Calculated properties

According to DFT-r2SCAN, LaCuO3 (R-3c) has a 1D u<sub>rms</sub>(La) at 0 K of 0.034 Å, a 1D u<sub>rms</sub>(Cu) at 0 K of 0.034 Å and a 1D u<sub>rms</sub>(O) at 0 K of 0.060 Å.
At the HSE06+D3 level, C6H10Cl4N4Pt (P-1) (at 6 GPa) shows a longest Pt–neighbour distance in the first coordination sphere of 2.276 Å and a volume strain ε<sub>V</sub> of -21.43 %.
According to DFT-HSE06, the (100) facet of ordered In<sub>0.2</sub>Ga<sub>0.8</sub>P<sub>0.4</sub>As<sub>0.6</sub> (No. 119) (slab thickness = 8.0 Å) has a surface EA of 3.78 eV.
According to PBEsol+DMFT, the (11-20) facet of Co<sub>2</sub>Al<sub>5</sub> (No. 166) (slab thickness = 6.9 Å) has a largest lasting magnetic moment of any d shell in the paramagnetic regime of 0.862 μ_B, a max. instantaneous d moment of 1.504 μ_B and a quasiparticle mass enhancement of 2.219.
According to the RPA on formation and cohesion (on r2SCAN's orbitals), alpha-Nb<sub>2</sub>C (No. 62) has a RPA formation energy of -0.60 eV atom⁻¹ and a RPA cohesive energy of 7.61 eV atom⁻¹. Experiment gives Nb2C (hexagonal, P63/mmc) a cohesive energy of 8.1 eV per atom (atomization energy from thermochemical data at 298 K). Experiment gives Nb2C (phase not stated) a formation enthalpy of -45.4 kcal/mol (298 K).
At the DFT-r2SCAN level, α-Zn<sub>3</sub>(PO<sub>4</sub>)<sub>2</sub> (temperature: 600 K) shows a phonon thermal conductivity (κ<sub>ph</sub>) of 1.3 W/m-K, an isotopically pure κ<sub>ph</sub> of 1.3 W/m-K, a lattice thermal conductivity at a grain size of 100 nm of 1.2 W/m-K, a thermal diffusivity of the lattice of 0.44 mm²/s, an isochoric heat capacity Cv of 2.81 MJ/(m³ K) and a heat-capacity-weighted anharmonic phonon linewidth as a percentage of frequency of 6.7.
According to DFT-r2SCAN, Pd<sub>6</sub>Bi (No. 166) has an average partial charge on palladium by Bader partitioning of -0.12 e and an average partial charge on bismuth by Bader partitioning of 0.72 e.
According to DFT-r2SCAN, Li<sub>3</sub>MnN<sub>2</sub> (No. 72) has a mass per unit volume of 3.12 g/cc, a formation energy ΔE<sub>cp</sub> relative to the most competing phases of 44 meV/atom, a cohesive energy of 3.53 eV atom⁻¹ and a DOS at E<sub>F</sub> of 0.06 per eV per atom. Experiment gives Li3MnN2 (cubic, CaF2-type superstructure) a density of 3.07 g/cm³ (X-ray diffraction).
According to DFT-HSE06, CaZrIr2 (P4/mmm) has a cell volume per atom of 18.7 A^3/atom.
At the DFT-r2SCAN level, MgZr5Rh6 (Immm) shows an absorption cross section per unit volume of a small sphere in water from 400 to 700 nm of 15 μm²/μm³ and an absorption cross section per unit volume of a small sphere in water from 700 to 1350 nm of 7.1 μm²/μm³.
According to r2SCAN+rVV10, Cs<sub>4</sub>GaBr<sub>7</sub> (No. 5) has an energy above the convex hull of 84 meV/atom, a cohesive energy of 3.03 eV atom⁻¹ and a mass per unit volume of 3.96 g/cc.
At the DFT-r2SCAN level, CuAl<sub>2</sub>Cr<sub>3</sub>Se<sub>8</sub> (No. 160) (temperature: 600 K) shows a heat-carrier mean free path (median) of 56 nm, a median heat-carrier speed of 2.7 km/s and a thermal-conductivity-weighted median phonon lifetime of 16 ps.
According to r2SCAN with spin–orbit coupling, Ca4Cu3Zn2As5 (P63/mmc) has a SOC-induced valence-band spin splitting of 0.00 meV, an α (VB spin splitting) of 0.00 eV Å, a conduction-band spin splitting of 0.00 meV and a conduction-band spin-splitting coefficient α of 0.00 eV Å.
According to DFT-HSE06, Ag<sub>3</sub>Mn<sub>2</sub>Cl<sub>8</sub> (No. 12) has a largest magnitude of the magnetisation integrated over one Mn-centred atomic sphere of 4.42 μ_B and a largest magnitude of the magnetisation integrated over one Ag-centred atomic sphere of 0.18 μ_B.
According to DFT-r2SCAN, Co<sub>2</sub>Ni<sub>2</sub>Ga (No. 166) has a G-modulus of 66.4 GPa, a Young's modulus of elasticity of 178 GPa, a Poisson's ratio (μ) of 0.34, a mass per unit volume of 8.93 g/cc, a bulk modulus (K) of 187 GPa and a universal elastic anisotropy index of 6.3.
At the DFT-r2SCAN level, Ti<sub>2</sub>NiIr (No. 225) shows an average partial charge on titanium by Bader partitioning of 1.46 e, an average partial charge on nickel by Bader partitioning of -0.73 e and an average partial charge on iridium by Bader partitioning of -2.20 e.
At the DFT-r2SCAN level, W<sub>2</sub>MoPt (No. 47) shows a mass per unit volume of 17.44 g/cc, an average nearest-neighbour interatomic distance of 2.681 Å, a unit cell dimension a of 2.681 Å, a lattice parameter b of 4.117 Å, a lattice constant c of 5.681 Å and an average distance from the Mo site to its 12 nearest neighbors of 2.818 Å.
At the r2SCAN+U level, NaAg<sub>2</sub>PuCl<sub>6</sub> (No. 148) shows an energy above the convex hull of 24 meV/atom and a mass per unit volume of 4.34 g/cc.
According to r2SCAN+U+rVV10, Rb<sub>2</sub>MnCl<sub>4</sub> (No. 139) has an average atomic basin volume of rubidium from Bader analysis of 28.3 Å³, an average atomic basin volume of manganese from Bader analysis of 10.9 Å³ and an average atomic basin volume of chlorine from Bader analysis of 32.4 Å³.
At the HSE06 with spin–orbit coupling level, holes in KBa4Sb3O (I4/mcm) shows a highest power factor normalised by the relaxation time at room temperature of 10 ×10¹⁰ W/(m K² s), a highest power factor normalised by the relaxation time at 600 K of 13 ×10¹⁰ W/(m K² s) and a highest power factor normalised by the relaxation time at 900 K of 13 ×10¹⁰ W/(m K² s).
According to r2SCAN+U+rVV10, Rb<sub>2</sub>LiCoBr<sub>6</sub> (No. 164) has an electric field gradient V<sub>zz</sub> at Br of 27.5 ×10²¹ V/m², an asymmetry parameter of the electric field gradient at Br of 0.04, a Br quadrupolar coupling constant C<sub>Q</sub> (absolute value) of 206 MHz and a highest nuclear quadrupole resonance frequency of bromine of 103 MHz.
At the r2SCAN+rVV10 level, Fr<sub>2</sub>NaEuBr<sub>6</sub> (No. 225) shows an average atomic basin volume of francium from Bader analysis of 45.3 Å³, an average atomic basin volume of sodium from Bader analysis of 8.9 Å³, an average atomic basin volume of europium from Bader analysis of 17.6 Å³ and an average atomic basin volume of bromine from Bader analysis of 41.3 Å³.
According to DFT-HSE06, AgCrSnSe<sub>2</sub>S<sub>2</sub> (No. 44) has a computed minimum direct band gap of 0.83 eV.
According to DFT-HSE06, hexagonal CdS has a computed minimum direct band gap of 2.23 eV and a computed band gap with SOC of 2.21 eV. Experiment gives it a band gap of 2.45 eV (wurtzite, direct) and a band gap of 2.42 eV (wurtzite, at Γ).
According to DFT-r2SCAN, Ba<sub>5</sub>AgP (No. 11) has an energy above the convex hull of 43 meV/atom, a cohesive energy of 2.83 eV atom⁻¹ and a mass per unit volume of 4.20 g/cc.
According to a photodiode's simulation (drift-diffusion, with HSE06's gap and AMSET on r2SCAN's bands), forsterite (Mg<sub>2</sub>SiO<sub>4</sub>) (remark: for evenly absorbed light, since the calculation absorbs none) has a photodiode cut-off frequency of 1.42 GHz and a saturation current density J<sub>sat</sub> of 281.9 A/cm².
According to DFT-HSE06, interstitial B in amorphous ZnSnO3 (remark: this method failed its lab check; a learned potential made the glass; only 3 of 6 sites gave a value; the carrier often lies away from the defect) has a CTL standard deviation across sites, (+3/+1), relative to E<sub>VBM</sub> of 0.08 eV.
According to DFT-r2SCAN, Ra<sub>2</sub>CmF<sub>8</sub> (No. 12) has a local magnetic moment on Cm of 5.56 μ_B.
At the DFT-r2SCAN level, CaBiGaB<sub>2</sub>O<sub>7</sub> (No. 35) shows an electron Fröhlich parameter α<sub>e</sub> of 3.24, an electron polaron binding energy of 192 meV, an electron-polaron mass m<sub>pol</sub> of 1.8 m_e, a Frohlich coupling strength for holes of 6.28 and an effective LO phonon energy ħω_LO of 57 meV.
According to DFT-r2SCAN, BaIr<sub>4</sub>In<sub>6</sub> (No. 121) has a C11 of 147 GPa, a C12 of 88.8 GPa, a C13 of 89.7 GPa, a C33 of 165 GPa, a C44 of 38.3 GPa and a C66 of 25.2 GPa.
At the DFT-HSE06 level, stibiocolumbite (NbSbO<sub>4</sub>) shows an ion-clamped dielectric constant of 5.24, a refractive index n of 2.29, a double refraction of 0.032, a sub-bandgap reflectance of 0.154 and a high-frequency polarizability α<sub>∞</sub> of 11.4 Å³ per formula unit. In experiments on NbSbO4 (Pna21), the refractive index is 2.42 (stibiocolumbite, at 589 nm, least principal value).
According to DFT-r2SCAN, W2CuAl5 (P4/mmm) has a G-modulus of 118 GPa, a Young's modulus of elasticity of 286 GPa, a Poisson's ratio (μ) of 0.22, a mass per unit volume of 8.12 g/cc, a bulk modulus (K) of 168 GPa and a universal elastic anisotropy index of 0.54.